Computed values

* Fe2SbI8 [Cm, No. 8]: r²SCAN+U+rVV10 convex hull distance ΔE_hull 82 meV atom⁻¹, D_calc 4.72 g/cc, formation energy with SOC -0.274 eV atom⁻¹
* PuNaKCl6 [P-31c, No. 163]: r²SCAN+rVV10 convex hull distance ΔE_hull 10 meV atom⁻¹, cohesive energy Ec 3.71 eV atom⁻¹, D_calc 3.15 g/cc, formation energy with SOC -2.208 eV atom⁻¹
* IrSr4O6 [R-3c, No. 167]: DFT (r2SCAN) convex hull distance ΔE_hull 0.0 meV atom⁻¹, cohesive energy Ec 5.35 eV atom⁻¹, D_calc 6.51 g/cc, formation energy with SOC -2.514 eV atom⁻¹
* ZnCu2SiTe2S2 [C2, No. 5]: DFT (r2SCAN) convex hull distance ΔE_hull 54 meV atom⁻¹, cohesive energy Ec 3.46 eV atom⁻¹, D_calc 5.12 g/cc, formation energy with SOC -0.405 eV atom⁻¹
* C17H18O3 [Cc, No. 9]: r²SCAN+rVV10 convex hull distance ΔE_hull 192 meV atom⁻¹, cohesive energy Ec 4.94 eV atom⁻¹, D_calc 1.37 g/cc
* ErPm2Rb3S6 [C2/m, No. 12]: r²SCAN+rVV10 (remark: 4f levels left out) convex hull distance ΔE_hull 4 meV atom⁻¹, D_calc 4.50 g/cc
* CdLiPO4 [Pna2_1, No. 33]: DFT (r2SCAN) convex hull distance ΔE_hull 0.0 meV atom⁻¹, cohesive energy Ec 4.74 eV atom⁻¹, D_calc 4.39 g/cc
* Na3Fr2Cl5 [Immm, No. 71]: r²SCAN+rVV10 convex hull distance ΔE_hull 63 meV atom⁻¹, D_calc 3.66 g/cc, formation energy with SOC -2.132 eV atom⁻¹